Crystal & Space group & Theory & Result \\
\hline
CdGe2I6 & P-3m1, no. 164 & rev-vdW-DF2 & unit cell volume 323.2 Å³; number of formula units Z 1 \\
Ca2ScAuS6 & Fm-3m & PBEsol & unit cell volume (40 atoms) 882.7 Å³; volume per atom 22.07 Å³ \\